Calculated properties

1. Mo3Te4S2 (P3m1): r2SCAN+rVV10 energy above hull 85 meV/atom, cohesive energy 4.25 eV/atom, states at Fermi level 0.14 per eV per atom, unenhanced Sommerfeld coefficient 2.88 mJ/(mol K²), density 6.76 g/cm³, formation energy with spin-orbit coupling -0.443 eV/atom
2. Ta12Li3O31 (Pm): r2SCAN meta-GGA energy above hull 60 meV/atom, cohesive energy 7.07 eV/atom, states at Fermi level 0.009 per eV per atom, unenhanced Sommerfeld coefficient 0.9 mJ/(mol K²), density 7.58 g/cm³, formation energy with spin-orbit coupling -2.975 eV/atom
3. Zn3Zr (P6_3/mmc): r2SCAN meta-GGA energy above hull 0.0 meV/atom, cohesive energy 2.85 eV/atom, states at Fermi level 0.42 per eV per atom, unenhanced Sommerfeld coefficient 3.92 mJ/(mol K²), density 7.45 g/cm³
4. Sn4Pt4La3 (Immm): r2SCAN meta-GGA energy above hull 89 meV/atom, cohesive energy 5.32 eV/atom, states at Fermi level 0.56 per eV per atom, unenhanced Sommerfeld coefficient 14.4 mJ/(mol K²), density 10.23 g/cm³, formation energy with spin-orbit coupling -0.971 eV/atom
5. In4CuPd15 (P4/mmm): r2SCAN meta-GGA energy above hull 33 meV/atom, cohesive energy 4.14 eV/atom, states at Fermi level 0.67 per eV per atom, unenhanced Sommerfeld coefficient 31.8 mJ/(mol K²), density 11.27 g/cm³
6. ZnScGe (Pnma): r2SCAN meta-GGA energy above hull 20 meV/atom, cohesive energy 3.73 eV/atom, states at Fermi level 0.60 per eV per atom, unenhanced Sommerfeld coefficient 4.26 mJ/(mol K²), density 5.86 g/cm³
7. MgSn4Te5 (R-3m): r2SCAN+rVV10 energy above hull 26 meV/atom, cohesive energy 3.23 eV/atom, states at Fermi level 0.002 per eV per atom, unenhanced Sommerfeld coefficient 0.04 mJ/(mol K²), density 6.15 g/cm³, formation energy with spin-orbit coupling -0.394 eV/atom
8. La3MgGa2 (P-3m1): r2SCAN meta-GGA energy above hull 61 meV/atom, cohesive energy 3.66 eV/atom, states at Fermi level 0.65 per eV per atom, unenhanced Sommerfeld coefficient 9.18 mJ/(mol K²), density 5.71 g/cm³
9. Au4Mg2YBa (R-3m): r2SCAN meta-GGA energy above hull 49 meV/atom, cohesive energy 3.63 eV/atom, states at Fermi level 0.49 per eV per atom, unenhanced Sommerfeld coefficient 9.12 mJ/(mol K²), density 9.21 g/cm³, formation energy with spin-orbit coupling -0.738 eV/atom
10. BaRh2Bi2 (P21/m): r2SCAN+rVV10 energy above hull 16 meV/atom, cohesive energy 4.32 eV/atom, states at Fermi level 0.55 per eV per atom, unenhanced Sommerfeld coefficient 6.45 mJ/(mol K²), density 10.23 g/cm³, formation energy with spin-orbit coupling -0.481 eV/atom
11. GaZnAgPd (F-43m): r2SCAN meta-GGA energy above hull 77 meV/atom, cohesive energy 3.10 eV/atom, states at Fermi level 0.28 per eV per atom, unenhanced Sommerfeld coefficient 2.60 mJ/(mol K²), density 9.68 g/cm³
12. Ir2MgSc8 (C2/m): r2SCAN meta-GGA energy above hull 76 meV/atom, cohesive energy 4.82 eV/atom, states at Fermi level 0.85 per eV per atom, unenhanced Sommerfeld coefficient 22.0 mJ/(mol K²), density 5.24 g/cm³, formation energy with spin-orbit coupling -0.442 eV/atom
13. In9Ni13 (C2/m): r2SCAN meta-GGA energy above hull 56 meV/atom, cohesive energy 3.86 eV/atom, states at Fermi level 0.52 per eV per atom, unenhanced Sommerfeld coefficient 26.8 mJ/(mol K²), density 9.35 g/cm³
14. beta-ErH2 (Fm-3m): r2SCAN meta-GGA energy above hull 0.0 meV/atom, states at Fermi level 0.20 per eV per atom, unenhanced Sommerfeld coefficient 1.38 mJ/(mol K²), density 8.47 g/cm³ [experiment: density = 8.36 g/cm³ (fluorite)]
15. Al3Pd4Sc (R-3m): r2SCAN meta-GGA energy above hull 29 meV/atom, cohesive energy 4.82 eV/atom, states at Fermi level 0.39 per eV per atom, unenhanced Sommerfeld coefficient 7.44 mJ/(mol K²), density 7.58 g/cm³
16. CrTaB (Pnma): r2SCAN meta-GGA energy above hull 71 meV/atom, cohesive energy 6.41 eV/atom, states at Fermi level 0.36 per eV per atom, unenhanced Sommerfeld coefficient 2.58 mJ/(mol K²), density 11.9 g/cm³, formation energy with spin-orbit coupling -0.538 eV/atom
17. TiNbMo2 (Fm-3m): r2SCAN meta-GGA energy above hull 48 meV/atom, cohesive energy 5.67 eV/atom, states at Fermi level 1.13 per eV per atom, unenhanced Sommerfeld coefficient 10.64 mJ/(mol K²), density 8.54 g/cm³
18. AuPt3La2As4 (P-4m2): r2SCAN meta-GGA energy above hull 109 meV/atom, cohesive energy 4.93 eV/atom, states at Fermi level 0.30 per eV per atom, unenhanced Sommerfeld coefficient 7.0 mJ/(mol K²), density 11.16 g/cm³, formation energy with spin-orbit coupling -0.938 eV/atom
19. CuZnGa2 (P21/m): r2SCAN meta-GGA energy above hull 91 meV/atom, cohesive energy 2.75 eV/atom, states at Fermi level 0.24 per eV per atom, unenhanced Sommerfeld coefficient 2.32 mJ/(mol K²), density 7.28 g/cm³
20. Ir2RhZr (P4/mmm): r2SCAN meta-GGA energy above hull 0.0 meV/atom, cohesive energy 7.13 eV/atom, states at Fermi level 0.66 per eV per atom, unenhanced Sommerfeld coefficient 6.24 mJ/(mol K²), density 15.63 g/cm³, formation energy with spin-orbit coupling -0.781 eV/atom
21. Ni3CrAs4 (P2/m): r2SCAN meta-GGA energy above hull 43 meV/atom, cohesive energy 3.90 eV/atom, states at Fermi level 0.44 per eV per atom, unenhanced Sommerfeld coefficient 8.32 mJ/(mol K²), density 7.45 g/cm³
22. Pd3Te2 (Ibam): r2SCAN meta-GGA energy above hull 60 meV/atom, cohesive energy 3.71 eV/atom, states at Fermi level 0.59 per eV per atom, unenhanced Sommerfeld coefficient 6.95 mJ/(mol K²), density 9.53 g/cm³, formation energy with spin-orbit coupling -0.325 eV/atom [experiment: Pd3Te2 (Rh3Te2 type, Cmcm): density = 9.87 g/cm³ (X-ray density, X-ray diffraction)]
23. Ga2Ag6Ca (P4/mmm): r2SCAN meta-GGA energy above hull 33 meV/atom, cohesive energy 2.94 eV/atom, states at Fermi level 0.33 per eV per atom, unenhanced Sommerfeld coefficient 6.93 mJ/(mol K²), density 8.05 g/cm³
24. InZnSc (P6_3/mmc): r2SCAN meta-GGA energy above hull 43 meV/atom, cohesive energy 3.07 eV/atom, states at Fermi level 0.55 per eV per atom, unenhanced Sommerfeld coefficient 3.90 mJ/(mol K²), density 6.30 g/cm³